Simulation summary

We ran LDA on cubic Ba2ZnSeO6 (space group Fm-3m) and found that its lowest q = 0 optical phonon frequency ν_opt (minus sign if imaginary) is 138.4 1/cm.